First-principles data

DFT-r2SCAN run on ordered Ga₀.₈₇₅Al₀.₁₂₅ [Fm-3m, No. 225] finished: imaginary part of the interband dielectric function at 0.5 eV = 158, imaginary part of the interband dielectric function at 0.75 eV = 108, imaginary part of the interband dielectric function at 1 eV = 73, imaginary part of the interband dielectric function at 1.25 eV = 66, imaginary part of the interband dielectric function at 1.5 eV = 31, imaginary part of the interband dielectric function at 2 eV = 13